Computed values

| crystal | space group | system | theory | remark | result |
|---|---|---|---|---|---|
| rhombohedral MgZr4C3 | R-3m, rhombohedral | - | r2SCAN | - | average volume per atom 16.0 Å3/atom |
| hexagonal ThIrSn | P-62m, hexagonal | - | r2SCAN | - | crystal density 13.24 g cm⁻³; crystal binding energy relative to isolated atoms 6.41 eV atom⁻¹; electronic DOS g(E_F) 0.22 per eV per atom |
| monoclinic TlCoO2 | P2_1/m, monoclinic | - | r²SCAN+U | - | crystal density 8.18 g cm⁻³; formation energy ΔE_cp relative to the most competing phases 89 meV/atom |
| AgNO2 | Imm2 | sheet, 1 layer | r²SCAN+D3(BJ) | - | cleavage energy 0.59 J/m² |
| ZrNbI5 | P-1 | - | r²SCAN+D4 | - | calculated band gap 0.96 eV |
| NbIr | Pmma | on the lattice of WIr | PBEsol | doubtful | mean Fermi velocity ⟨v_F⟩ 4.482 10⁵ m/s |
| monoclinic LiCo2O4 | P2/m, monoclinic | - | r²SCAN+U+rVV10 | - | crystal density 4.92 g cm⁻³; formation energy ΔE_cp relative to the most competing phases 57 meV/atom |
| orthorhombic La2Al2Si | Cmcm, orthorhombic | - | r2SCAN | - | E_f -0.65 eV atom⁻¹ |